DFT-r2SCAN gives monoclinic Ca₃Mg₇Ga₄ in C2/m a R at λ = 450 nm of 64 %, a R at λ = 550 nm of 63 %, a R at λ = 633 nm of 63 % and a R at λ = 650 nm of 64 %.

DFT-r2SCAN gives orthorhombic Dy₂Rh₃Ge₅ in Ibam a R at λ = 450 nm of 43 %, a R at λ = 550 nm of 44 %, a R at λ = 633 nm of 45 % and a R at λ = 650 nm of 46 %.

DFT-r2SCAN predicts that tetragonal Pt₅HgP in P4/mmm has a R at λ = 450 nm of 57 %, a R at λ = 550 nm of 64 %, a R at λ = 633 nm of 62 % and a R at λ = 650 nm of 61 %.

DFT-r2SCAN predicts that tetragonal CaPdAuGe in P4/nmm has a R at λ = 450 nm of 46 %, a R at λ = 550 nm of 50 %, a R at λ = 633 nm of 44 % and a R at λ = 650 nm of 46 %.